[r2SCAN+U] Ba3TiTa2O9 in P-1: field gradient Vzz (Ti) = 4.22 ×10²¹ V/m², field gradient's asymmetry (Ti) = 0.96, quadrupole coupling size (Ti) = 25.2 MHz, highest NQR line (Ti) = 4.87 MHz, field gradient Vzz (Ta) = 2.21 ×10²¹ V/m², field gradient's asymmetry (Ta) = 0.75
[r2SCAN with spin–orbit coupling] Be2Sn2AsP3 in C2, holes (remark: The undoped crystal's own electrons and holes change the coefficient by 10 μV/K or more up to 10¹⁸ per cm³ at 900 K, and the second set's often at heavier doping and lower temperature too. Those values hang on the gap, and on giving electrons and holes the same relaxation time. r2SCAN usually makes a gap too narrow. HSE06 gives these bands a gap of 1.44 eV): Seebeck coefficient at 600 K (doping 1e+18 per cm³) = 537 μV/K, Seebeck coefficient at 600 K (doping 1e+19 per cm³) = 344 μV/K, Seebeck coefficient at 600 K (doping 1e+20 per cm³) = 183 μV/K, Seebeck coefficient at 600 K (doping 1e+21 per cm³) = 76 μV/K
[r2SCAN+rVV10 with HSE06 band edges] hafnium triselenide in P21/m, I replacing Se (I_Se), 2e site at (0.74, 0.25, 0.45), most favorable growth conditions for the defect (remark: further charges may be stable): formation energy with Fermi level at valence band top (charge +1) = 1.42 eV, formation energy with Fermi level at valence band top (charge 0) = 2.33 eV
[MACE-MPA-0 (machine-learned potential)] VSe in P63/mmc, -2% uniaxial strain along [0001] (remark: not the ground state): lowest optical phonon at the zone centre (negative if imaginary) = 156.9 cm⁻¹
[r2SCAN+SOC] MoGeSi in Cmmm: volume = 14.2 Å³/atom
[r2SCAN+U] rhombohedral cobalt hexafluorozirconate in R-3, at T = 300 K: frequency below which heat is carried (50%) = 65 cm-1, frequency below which heat is carried (90%) = 208 cm-1
[r2SCAN] La4Sn2O in P21/m: shear modulus = 22.7 GPa, Young's modulus = 58.8 GPa, Poisson ratio = 0.30, density = 6.28 g/cm³, hydrostatic bulk modulus = 46.8 GPa, universal anisotropy index = 1.4
[r2SCAN] cesium selenide in Fdd2: static permittivity = 8.1
[MS1] Bi2H2STe in P-3m1: energy of formation = 0.23 eV/atom
[r2SCAN] CCr2Fe in Pnma: plasma frequency = 2.08 eV, rms Fermi velocity = 1.72 ×10⁵ m/s, resistivity times mean free path = 20.8 ×10⁻¹⁶ Ω m², lowest plasma frequency = 1.74 eV, highest plasma frequency = 2.26 eV, resistivity times mean free path along best axis = 18.2 ×10⁻¹⁶ Ω m²
[r2SCAN+U and HSE06] MgO12W4 in P1: largest shear thickness coupling k2 = 14.4 %, largest clamped film e31f = 2.49 C/m², largest harvesting figure = 15.9 GPa
[r2SCAN+U] C3CeO13PSr3 in R3m: site moments (Ce) = 0.95 μB
[PET-MAD-S 1.6 (machine-learned potential)] Ge2LaPdZn in I-4m2, biaxially strained by +2% in the (110) plane: volume = 19.6 Å³/atom
[LDA+U] MnS6F2 in C2/m: net moment = 0.56 μB/atom
[r2SCAN] Pd4Pt in R-3m: Curie temperature = 389 K, mean field temperature = 476 K, Curie Weiss temperature = 473 K, magnon bandwidth = 836 meV
[GW (G0W0 from r2SCAN)] Bi4O4Se3 in Amm2: calculated least direct gap = 1.72 eV, quasiparticle weight at valence top = 0.76, quasiparticle weight at conduction bottom = 0.80, calculated band gap with spin-orbit coupling = 0.89 eV, calculated least direct gap with spin-orbit coupling = 1.00 eV